Computed values

At the r²SCAN+rVV10 level, amorphous 68.6Al2O3-21.9B2O3-9.5CaO (mol%) (remark: a learned potential made the glass) shows a material density of 2.869 g/cm3, an elastic modulus (E) of 120.572 GPa, a mean cationic coordination number ⟨CN⟩ of 4.342, an avg. bond length of 1.788 Å and a formation energy per atom (E_form) of -3.069 eV/atom.
According to r²SCAN+rVV10, MgBeSe2 (I-42d, tetragonal) has a D_calc of 3.76 g/cm3, an E_compound − E_competing phases of 53 meV/atom and an E_coh per atom of 3.93 eV/atom.